Formula	Symmetry	Method	Result
AgZnAsS3	Cc	DFT (r2SCAN)	elastic constant C46 -8.8 GPa
Mo3S4	P-1	DFT (r2SCAN)	elastic constant C45 1.6 GPa; elastic constant C46 1.3 GPa; elastic constant C56 14.7 GPa